Q: What does vdW-DF-cx give for dysprosium vanadate (I4_1/amd)?
A: The unit cell volume (Z = 4) is 317.3 Å³.

Q: What does DFT (LDA) give for rock-salt scandium monoselenide (Fm-3m)?
A: The cell volume (8 atoms) is 152.5 Å³.

Task: estimate the DFT-r2SCAN result for HfNiBi (F-43m).
Answer: cell volume V (12 atoms) 240.0 Å³

Q: What does DFT-PBEsol give for CaNi2Pd2Pb6 (Amm2)?
A: The cell volume is 488.0 Å³ and the number of formula units Z is 2.

Q: What does DFT-HSE06 give for CuCdGaS3 (Cm)?
A: The unit-cell volume (Z = 4) is 504.5 Å³.

Q: What does GFN1-xTB (tight binding) give for In5PAs4 (Cm)?
A: The unit-cell volume is 555.2 Å³ and the number of formula units Z is 2.

Q: What does SevenNet-0 (machine-learned potential) give for Ga6P2NSb3 (P3m1)?
A: The unit-cell volume is 282.9 Å³, the number of atoms in the cell is 12 and the volume per atom is 23.58 Å³.

Q: What does DFT-r2SCAN give for Fe4BP (I422)?
A: The unit cell volume (12 atoms) is 122.2 Å³ and the volume per atom is 10.18 Å³.

Q: What does r2SCAN+U give for Sr2Co(BO3)2 (C2/m)?
A: The unit cell volume (Z = 2) is 251.5 Å³.

Task: estimate the PET-OMAD-S (machine-learned potential) result for lautite (CuAsS) (Pnma).
Answer: conventional cell volume 227.0 Å³ and number of atoms in the cell 12

Task: estimate the PET-OMat-S+D3(BJ) (machine-learned potential) result for HfSSe (P3m1).
Answer: volume of the conventional unit cell (3 atoms) 68.84 Å³

Q: What does DFT-r2SCAN give for V2NiCu (P4/nmm)?
A: The unit-cell volume (Z = 2) is 96.56 Å³ and the volume per atom is 12.07 Å³.

Q: What does DFT-r2SCAN give for YWO4 (Cmmm)?
A: The conventional cell volume (Z = 2) is 155.7 Å³.

Task: estimate the r2SCAN+D3(BJ) result for ordered Hf0.75Ti0.25Se2 (Pmm2) (remark: doubtful: it relaxed to a cell whose proportions differ from the given one's by over 8%).
Answer: unit cell volume 309.8 Å³ and number of atoms in the cell 12

Task: estimate the r2SCAN+U result for WP3O9 (Cc).
Answer: unit cell volume (Z = 4) 694.2 Å³

Task: estimate the DFT-r2SCAN result for Mg2ZnN2 (C2/m).
Answer: volume of the unit cell 265.2 Å³ and number of atoms in the cell 20